{"compound": "La₂Cu₅Ge₃", "space_group": "P4mm", "system": "spin-orbit: if heavy", "method": "phonons alone in r2SCAN, at 300 K", "phonon-limited electrical resistivity at 300 K (r2SCAN, including any spin-orbit correction) [micro-ohm cm]": 27.85, "electron MFP at 300 K (r²SCAN, incl. SOC correction if any) [nm]": 6.1}